Simulation summary

* orthorhombic CuLaS₃Sr [Cmcm]: DFT-r2SCAN formation energy from the elements -1.95 eV/atom